Calculated properties

* AgAsS2 (space group R-3), temperature: 300: Boltzmann equation in the hybrid HSE06 mean lattice thermal conductivity at 300 K by the Boltzmann equation in HSE06 0.67 W/(m K), lattice thermal conductivity in its worst direction at 300 K by the Boltzmann equation in HSE06 0.45 W/(m K), ratio of the best direction's lattice thermal conductivity to the worst's at 300 K by the Boltzmann equation in HSE06 1.73, mean width of the phonons, as a share of their frequency, at 300 K by the Boltzmann equation in HSE06 7.18 %, share of the lattice thermal conductivity that is tunnelling between modes at 300 K by the Boltzmann equation in HSE06 22.99 %
* strontium palladium phosphide (Sr$_3$Pd$_4$P$_4$) (space group Pmmm, No. 47): DFT-r2SCAN interband ε2 (3 eV) 7.9, interband ε2 (5 eV) 5.7
* Co-Pd-Pt compound CoPd$_2$Pt$_2$ (space group I4/mmm, No. 139), (001) surface plane, top layer Pd, then Pt: DFT-r2SCAN surface energy 1.8 J/m2
* lanthanum iron silicide (La$_2$Fe$_5$Si$_4$) (space group Fmmm, No. 69): DFT-r2SCAN Curie Weiss temperature 891 K
* Sr-Y-Pt-Zn compound Sr$_2$YPt$_4$Zn$_3$ (space group P$\bar{4}$m2, No. 115): DFT-r2SCAN mean Bader charge (Sr) 1.42 e, mean Bader charge (Y) 1.65 e, mean Bader charge (Pt) -1.26 e, mean Bader charge (Zn) 0.18 e
* MoSe$_2$(0001) on an Ag$_2$ZnSnS$_4$(001) substrate: r²SCAN+rVV10 work of separation 0.41 J/m², shortest distance across 2.72 Å, interface dipole -0.47 eV
* inverse spinel copper(II) gallate (space group Imma, No. 74): DFT-r2SCAN mean on site force constant (Cu) 230 N/m, mean on site force constant (Ga) 291 N/m, mean on site force constant (O) 228 N/m
* ordered Ta$_{0.5}$Nb$_{0.5}$S$_2$ (space group Pm, No. 6): r²SCAN+rVV10 bulk over shear modulus 1.64, longitudinal sound speed 4.09 km/s, transverse sound speed 2.37 km/s, mean sound speed 2.63 km/s, Debye temperature 290 K, minimum lattice thermal conductivity 0.67 W/(m K)